First-principles data

We ran r²SCAN on BaCaGaF7 (P2/c) and found that its vibrational entropy (50 K) is 23 J/(mol K), its vibrational entropy (100 K) is 75 J/(mol K), its vibrational entropy (200 K) is 178 J/(mol K), its vibrational entropy (298 K) is 258 J/(mol K), its vibrational entropy (600 K) is 418 J/(mol K) and its vibrational entropy (1000 K) is 542 J/(mol K). We ran r²SCAN on YN (P63/mmc) and found that its vibrational entropy (50 K) is 2.2 J/(mol K), its vibrational entropy (100 K) is 9.4 J/(mol K), its vibrational entropy (200 K) is 26.8 J/(mol K), its vibrational entropy (298 K) is 41.6 J/(mol K), its vibrational entropy (600 K) is 72.8 J/(mol K) and its vibrational entropy (1000 K) is 97.4 J/(mol K). Measurements on YN (Fm-3m) find a standard entropy of 37.7 J/(mol K) (298 K). When K6MgO4 (P63mc) is calculated with r²SCAN, the vibrational entropy (50 K) is 29 J/(mol K), the vibrational entropy (100 K) is 101 J/(mol K), the vibrational entropy (200 K) is 232 J/(mol K), the vibrational entropy (298 K) is 326 J/(mol K), the vibrational entropy (600 K) is 507 J/(mol K) and the vibrational entropy (1000 K) is 645 J/(mol K). We ran r²SCAN on MgCdGe2P4 (I-4) and found that its vibrational entropy (50 K) is 23.2 J/(mol K), its vibrational entropy (100 K) is 68.0 J/(mol K), its vibrational entropy (200 K) is 153.6 J/(mol K), its vibrational entropy (298 K) is 219.2 J/(mol K), its vibrational entropy (600 K) is 349.6 J/(mol K) and its vibrational entropy (1000 K) is 449.6 J/(mol K). We ran r2SCAN+rVV10 on AsTe (Fm-3m) and found that its vibrational entropy (50 K) is 15.6 J/(mol K), its vibrational entropy (100 K) is 40.6 J/(mol K), its vibrational entropy (200 K) is 72.2 J/(mol K), its vibrational entropy (298 K) is 91.6 J/(mol K), its vibrational entropy (600 K) is 126.0 J/(mol K) and its vibrational entropy (1000 K) is 151.4 J/(mol K). When ZnGa2Te2Se2 (P1) is calculated with r2SCAN+rVV10, the vibrational entropy (50 K) is 39.9 J/(mol K), the vibrational entropy (100 K) is 105.0 J/(mol K), the vibrational entropy (200 K) is 203.7 J/(mol K), the vibrational entropy (298 K) is 268.1 J/(mol K), the vibrational entropy (600 K) is 387.1 J/(mol K) and the vibrational entropy (1000 K) is 476.0 J/(mol K). When CsLaZnTe3 (Cmcm) is calculated with r2SCAN+rVV10, the vibrational entropy (50 K) is 63.0 J/(mol K), the vibrational entropy (100 K) is 138.6 J/(mol K), the vibrational entropy (200 K) is 233.4 J/(mol K), the vibrational entropy (298 K) is 291.0 J/(mol K), the vibrational entropy (600 K) is 394.8 J/(mol K) and the vibrational entropy (1000 K) is 471.0 J/(mol K). When Rb2MnO4 (Pnma) is calculated with r2SCAN+U, the vibrational entropy (50 K) is 35.0 J/(mol K), the vibrational entropy (100 K) is 88.2 J/(mol K), the vibrational entropy (200 K) is 163.8 J/(mol K), the vibrational entropy (298 K) is 216.3 J/(mol K), the vibrational entropy (600 K) is 322.0 J/(mol K) and the vibrational entropy (1000 K) is 407.4 J/(mol K). We ran r2SCAN+U on alpha-VO(TeO3) (P21/c) and found that its vibrational entropy (50 K) is 7.2 J/(mol K), its vibrational entropy (100 K) is 27.6 J/(mol K), its vibrational entropy (200 K) is 73.2 J/(mol K), its vibrational entropy (298 K) is 112.8 J/(mol K), its vibrational entropy (600 K) is 201.6 J/(mol K) and its vibrational entropy (1000 K) is 273.6 J/(mol K). We ran r²SCAN on Hg3S2F2 (I213) and found that its vibrational entropy (50 K) is 66.5 J/(mol K), its vibrational entropy (100 K) is 135.1 J/(mol K), its vibrational entropy (200 K) is 230.3 J/(mol K), its vibrational entropy (298 K) is 294.0 J/(mol K), its vibrational entropy (600 K) is 412.3 J/(mol K) and its vibrational entropy (1000 K) is 500.5 J/(mol K). When SmCrTeO6 (P-31c) is calculated with r2SCAN+U, the vibrational entropy (50 K) is 10.8 J/(mol K), the vibrational entropy (100 K) is 38.7 J/(mol K), the vibrational entropy (200 K) is 101.7 J/(mol K), the vibrational entropy (298 K) is 160.2 J/(mol K), the vibrational entropy (600 K) is 290.7 J/(mol K) and the vibrational entropy (1000 K) is 399.6 J/(mol K). When SnV3O8 (P1) is calculated with r2SCAN+U, the vibrational entropy (50 K) is 6 J/(mol K), the vibrational entropy (100 K) is 31 J/(mol K), the vibrational entropy (200 K) is 108 J/(mol K), the vibrational entropy (298 K) is 185 J/(mol K), the vibrational entropy (600 K) is 360 J/(mol K) and the vibrational entropy (1000 K) is 505 J/(mol K).